Simulation summary

1. cubic Al3BP4 (P-43m): r²SCAN net magnetic moment 0.00 μB per formula unit